We ran DFT-r2SCAN on orthorhombic Nb2AsP (Pmn2_1, #31) and found that its volume of the unit cell is 138.6 Å³ and its number of formula units Z is 2.

When rhombohedral HgCdTe2 (R3m, #160) is calculated with PET-OMat-S (machine-learned potential), the volume of the unit cell (hexagonal axes) is 440.4 Å³ and the number of formula units Z is 3.

We ran SevenNet-0 (machine-learned potential) on tetragonal La2SOTe (I-4m2, #119) and found that its volume of the unit cell (10 atoms) is 263.1 Å³.

We ran DFT (LDA) on SrAgO2 (C2/m) and found that its volume of the unit cell (16 atoms) is 233.7 Å³.

When trigonal ordered In0.5Al0.5N (P3m1, #156) is calculated with PET-OMat-S (machine-learned potential), the volume of the unit cell is 53.00 Å³ and the number of atoms in the cell is 4.

We ran DFT-r2SCAN on trigonal CaBaSiO4 (P3m1, #156) and found that its volume of the unit cell (Z = 2) is 203.8 Å³.

We ran DFT-PBEsol on zinc-blende InSb (F-43m) and found that its volume of the unit cell is 277.6 Å³ and its number of atoms in the cell is 8.

When orthorhombic IrVNb2 (Ama2, #40) is calculated with DFT-HSE06, the volume of the unit cell is 251.6 Å³, the number of formula units Z is 4 and the volume per atom is 15.73 Å³.

We ran GAM on orthorhombic Al2Co4NbTi (Pmm2, #25) and found that its volume of the unit cell (8 atoms) is 103.4 Å³.

When monoclinic aluminium sulfide (Cc, #9) is calculated with DFT-r2SCAN, the volume of the unit cell (20 atoms) is 438.2 Å³.

We ran DFT-r2SCAN on rhombohedral BiKCs2F6 (R-3, #148) and found that its volume of the unit cell (hexagonal axes, 30 atoms) is 658.2 Å³ and its volume per atom is 21.94 Å³.

When triclinic Mo6YLiS8 (P-1, #2) is calculated with r2SCAN+rVV10, the volume of the unit cell (Z = 1) is 278.4 Å³.

When Ti2IrSi5 (C222) is calculated with DFT-r2SCAN, the volume of the unit cell (16 atoms) is 218.3 Å³.

When monoclinic NbThAlO6 (Cm, #8) is calculated with DFT-HSE06, the volume of the unit cell is 231.7 Å³, the number of atoms in the cell is 18 and the volume per atom is 12.87 Å³.

We ran DFT-r2SCAN on orthorhombic NiZrGe (Pnma, #62) and found that its volume of the unit cell (12 atoms) is 186.4 Å³.

We ran DFT-r2SCAN on rhombohedral Ti3Sc5N8 (R-3m, #166) and found that its volume of the unit cell (hexagonal axes) is 505.9 Å³ and its number of formula units Z is 3.

When rhombohedral RhNaO2 (R-3m, #166) is calculated with DFT-PBEsol, the volume of the unit cell (hexagonal axes, 12 atoms) is 159.4 Å³.

When Heusler InMnNi2 is calculated with HSEsol, the volume of the unit cell (Z = 4) is 220.5 Å³.

We ran MACE-MPA-0 (machine-learned potential) on trigonal CuCo2Nb (P3m1, #156) and found that its volume of the unit cell is 53.30 Å³ and its number of formula units Z is 1.

When orthorhombic Na2Te3 (Cmce, #64) is calculated with PBE+D3 (remark: doubtful: it relaxed to a cell whose proportions differ from the given one's by over 8%), the volume of the unit cell (20 atoms) is 619.3 Å³.

When tetragonal PdIrHf4 (P4/mcc, #124) is calculated with DFT-r2SCAN, the volume of the unit cell is 236.2 Å³ and the number of atoms in the cell is 12.

When normal spinel magnesium orthostannate is calculated with MACE-MPA-0 (machine-learned potential), the volume of the unit cell is 650.8 Å³ and the number of atoms in the cell is 56.

When cubic BiCuRhLi (F-43m, #216) is calculated with DFT-PBEsol, the volume of the unit cell (Z = 4) is 252.8 Å³ and the volume per atom is 15.80 Å³.

When tetragonal Ga2SiSe (I-42d, #122) is calculated with DFT-PBEsol, the volume of the unit cell is 367.2 Å³ and the number of atoms in the cell is 16.

We ran DFT (LDA) on monoclinic C6Cl4BrNO (P2_1, #4) and found that its volume of the unit cell (26 atoms) is 388.2 Å³.

We ran DFT-r2SCAN on monoclinic Nb4HfSi2Sb (C2/m, #12) and found that its volume of the unit cell (32 atoms) is 560.6 Å³.

When tetragonal Sn3ZrO8 (I-42m, #121) is calculated with DFT (LDA), the volume of the unit cell is 267.0 Å³, the number of formula units Z is 2 and the volume per atom is 11.12 Å³.

We ran DFT-PBE on orthorhombic Ni13Tb4B4 (Cmmm, #65) and found that its volume of the unit cell (42 atoms) is 564.9 Å³.

We ran DFT-PBEsol on monoclinic Hf2ScBiO8 (P2, #3) and found that its volume of the unit cell (12 atoms) is 147.6 Å³.

We ran DFT-r2SCAN on orthorhombic In9Cu4Mg11 (Cmmm, #65) and found that its volume of the unit cell is 977.8 Å³ and its number of formula units Z is 2.

When Cs2AgAuBr2Cl4 (Fmmm) is calculated with DFT-PBEsol, the volume of the unit cell (Z = 4) is 1200 Å³.

When TiNbZn4 (F-43m) is calculated with DFT-r2SCAN, the volume of the unit cell is 353.8 Å³ and the number of atoms in the cell is 24.